Formula; Symmetry; Functional; Absorptive part ε2 of the interband dielectric function averaged from 800 to 2500 nm
Sc2NiCu; P4/mmm; r²SCAN; 13
BaZnGa; Imm2; r²SCAN; 32
La2NiRh3Sb4; P-4m2; r²SCAN; 26
orthorhombic LiCaGe; No. 62; r²SCAN; 21
ScHf2ZrP4; P2/m; r²SCAN; 11
Ag3Au12Zn; P4/mmm; r²SCAN; 18
tetragonal NiRhAs; No. 129; r²SCAN; 26
orthorhombic PtSi2; No. 58; r²SCAN; 16